Simulation summary

HSE06 with spin–orbit coupling predicts that p-type conduction in Cu2 Ga1 In1 S4 (space group I-42m, #121) has a thermoelectric power (TEP) at 900 K with doping of 1e+18 per cubic centimetre of 739 uV/K, a thermoelectric power (TEP) at 900 K with doping of 1e+19 per cubic centimetre of 541 uV/K, a thermoelectric power (TEP) at 900 K with doping of 1e+20 per cubic centimetre of 345 uV/K and a thermoelectric power (TEP) at 900 K with doping of 1e+21 per cubic centimetre of 165 uV/K.
r²SCAN predicts that B6 C1 Li1 (space group Amm2, #38) has a number of electrons in occupied 2p states per B atom of 2.4, a B 2p-band center vs. VBM (occupied states) of -4.68 eV, a number of electrons in occupied 2p states per C atom of 3.2 and a C 2p-band center vs. VBM (occupied states) of -4.32 eV.